Q: What does r²SCAN+rVV10 give for CrMoS4 (P-6m2, no. 187) (temp. 300 K)?
A: The median free path (heat carriers) is 130 nm, the median speed (heat carriers) is 3.8 km/s and the median lifetime (heat carriers) is 25 ps.